First-principles data

DFT-LDA gives Ag₅Cu₂Sn₅ (#156) a cell volume V of 231.1 Å³, a number of formula units Z of 1 and a volume per atom of 19.26 Å³.
PET-MAD-S 1.6 (machine-learned potential) gives HgBe₂S₂Te (#156) a cell volume V of 243.0 Å³ and a number of atoms in the cell of 12.
GGA-PBE predicts that TiWC (#156) has a cell volume V (3 atoms) of 37.88 Å³ and a volume per atom of 12.63 Å³.
r²SCAN predicts that Na₃SiTe₃ (#14) has a cell volume V (Z = 4) of 873.3 Å³.